Calculated properties

Al2GeSiO7 (Cm) was studied in DFT-LDA, where its volume of the unit cell equals 223.6 Å³, its number of atoms in the cell equals 22 and its volume per atom equals 10.16 Å³. Within GGA-PBEsol, Cd2HfSnO6 (R3) is found to have a volume of the unit cell (hexagonal axes) of 375.6 Å³, a number of atoms in the cell of 30 and a volume per atom of 12.52 Å³. Within r2SCAN+U+rVV10, Ba2CrCl6 (P21/c) is found to have a volume of the unit cell (Z = 2) of 497.3 Å³ and a volume per atom of 27.63 Å³. Within r2SCAN+U, CoFe7Mo12O48 (P1) is found to have a volume of the unit cell of 1092 Å³ and a number of atoms in the cell of 68. Ga4C3 (C2/m) was studied in r²SCAN (remark: doubtful: two programs disagree under PBEsol), where its volume of the unit cell equals 173.1 Å³, its number of formula units Z equals 2 and its volume per atom equals 12.36 Å³. Within PET-MAD-S 1.6+D3(BJ) (machine-learned potential), In6TeSe2S3 (Cm) is found to have a volume of the unit cell of 691.2 Å³, a number of atoms in the cell of 24 and a volume per atom of 28.80 Å³. antiperovskite AlMn3N (Pm-3m) was studied in GGA-PBEsol, where its volume of the unit cell equals 51.57 Å³ and its number of atoms in the cell equals 5. Zn6CdO7 (R3m) was studied in MACE-MPA-0 (machine-learned potential), where its volume of the unit cell (hexagonal axes, Z = 3) equals 546.2 Å³. Y2Zr2Ag (I4/mmm) was studied in GGA-PBEsol, where its volume of the unit cell (10 atoms) equals 239.3 Å³ and its volume per atom equals 23.93 Å³. GaIn2P2As (Cm) was studied in r²SCAN, where its volume of the unit cell (Z = 2) equals 295.5 Å³. Within r²SCAN, GaNb7O12 (P1) is found to have a volume of the unit cell of 226.0 Å³ and a number of atoms in the cell of 20. Ta2Se (P4/ncc) was studied in r2SCAN+rVV10, where its volume of the unit cell (Z = 20) equals 1176 Å³.